DFT results

1. Nb3V3Sn2 (space group R32): PBE cell volume V (hexagonal axes) 411.6 Å³, number of atoms in the cell 24, volume per atom 17.15 Å³
2. VSi2 (space group Cmcm): PET-OMAD-S (machine-learned potential) (remark: doubtful: it relaxed to a cell whose proportions differ from the given one's by over 8%) cell volume V 152.2 Å³, number of formula units Z 4, volume per atom 12.68 Å³
3. B1 ScN: HSE06 cell volume V (Z = 4) 90.98 Å³
4. AlB2-type CrB2 (space group P6/mmm): PBEsol cell volume V (3 atoms) 22.41 Å³, volume per atom 7.470 Å³
5. PdCaP (space group Amm2): PBEsol cell volume V (6 atoms) 116.3 Å³, volume per atom 19.38 Å³
6. Zr4C3H (space group R-3m): r2SCAN cell volume V (hexagonal axes, 24 atoms) 312.2 Å³
7. HfZrSr2O6 (space group Fm-3m): r2SCAN cell volume V 564.7 Å³, number of formula units Z 4
8. Sr2As2O7 (space group P-1): r2SCAN cell volume V 649.0 Å³, number of formula units Z 4
9. AgPtTi6 (space group Pm-3): r2SCAN cell volume V 130.1 Å³, number of atoms in the cell 8
10. Sr24Sn3SiO32 (space group Pm-3m): r2SCANh cell volume V 1019 Å³, number of formula units Z 1, volume per atom 16.99 Å³
11. MoAg2O4 (space group Fd-3m): PBEsol cell volume V 779.9 Å³, number of atoms in the cell 56
12. NiCN2 (space group R-3m): PBEsol cell volume V (hexagonal axes) 112.1 Å³, number of atoms in the cell 12, volume per atom 9.338 Å³
13. FeNaF4 (space group C2): r2SCAN+rVV10 cell volume V (Z = 6) 429.8 Å³
14. WSn2TeS8 (space group Pmm2): PET-OMat-S (machine-learned potential) (remark: doubtful: the cells may differ in a second way, such as a distortion that only some of them made, so their differences needn't come from the stated change) cell volume V (12 atoms) 295.6 Å³
15. CdO (space group I4/m): r2SCAN cell volume V (Z = 8) 309.0 Å³
16. BaK3Se2I (space group P4/mmm): PBEsol cell volume V (Z = 1) 291.7 Å³